orthorhombic Ni5Pt3 (Immm) / r2SCAN / cell volume V 200.2 Å³ / number of atoms in the cell 16 / volume per atom 12.51 Å³
Na2HgS2 (I4/mmm) / PET-OMAD-S (machine-learned potential) / cell volume V (Z = 2) 256.0 Å³
orthorhombic Fe2CoNi (Pmma) / SevenNet-l3i5 (machine-learned potential) / cell volume V 182.5 Å³ / number of atoms in the cell 16 / volume per atom 11.41 Å³
orthorhombic HgRu2P (Cmcm) / MACE-MPA-0 (machine-learned potential) (remark: doubtful: it relaxed to a cell whose proportions differ from the given one's by over 8%) / cell volume V (16 atoms) 249.1 Å³